Calculated properties

DFT (LDA) gives Sc2Te3 (space group C2/c) (at 2 GPa) a calculated bandgap energy of 0.00 eV. HSEsol predicts that galenobismutite (PbBi2S4) has a calculated bandgap energy of 1.43 eV. WC predicts that Mg3Ga2O6 (space group R3m, No. 160) has a calculated bandgap energy of 2.56 eV. DFT-HSE06 gives Pt2Ge (space group P4/nmm, No. 129) a calculated bandgap energy of 0.00 eV. DFT-HSE06 gives Na2NiCoO4 (space group P2/m, No. 10) a calculated bandgap energy of 1.54 eV. PBEsol+D3(BJ) predicts that Au4Ag2Cd3 (space group C2/m, No. 12) ((010) in-plane biaxial strain of -1.6%) has a calculated bandgap energy of 0.00 eV. r²SCAN+U predicts that BiCu2O2(PO4) (space group Pnma, No. 62) has a calculated bandgap energy of 2.04 eV. DFT-r2SCAN predicts that NaCu(IO3)3 (space group P-1, No. 2) has a calculated bandgap energy of 1.17 eV.